DFT results

compound	symmetry	method	remark	result
MnAl	Pm3̄m, #221	PBEsol	another spin order may be lower	net magnetic moment 1.85 μB/formula unit
Co5NiGe4	Pm	LDA	another spin order may be lower	net moment 1.52 μB/formula unit
TiNb₄	Fmmm, #69	r2SCAN	-	total magnetic moment 0.00 μB/formula unit
AcRhTe	P2₁3, #198	r2SCAN	-	net magnetisation 0.00 μB per formula unit
Zr₆Cr₇	C2/m, #12	r2SCAN	-	magnetic moment per formula unit 0.00 μB
RhCo	R3̄m, #166	PBEsol	another spin order may be lower	net magnetic moment 2.08 μB/formula unit
MnTe2O5	Pbcn	r2SCAN+U	-	magnetic moment 0.00 μB/formula unit
Na2B3O	I4/mmm	r2SCAN+rVV10	-	magnetic moment per formula unit 0.00 μB
CsIn2NpI6	R3	r2SCAN+U	-	magnetic moment per formula unit 4.0 μB
Sr₃Bi₄O₉	P2₁/m, #11	r2SCAN+rVV10	-	magnetic moment per formula unit 0.00 μB
BaMnIrAs₂	I4̄m2, #119	vdW-DF-C09	other calculations of this phase find no net moment	magnetic moment per formula unit 2.47 μB
Ta₇S₁₂	C2/m, #12	r2SCAN+rVV10	the magnetic order is undecided	total magnetic moment per formula unit 0.58 μB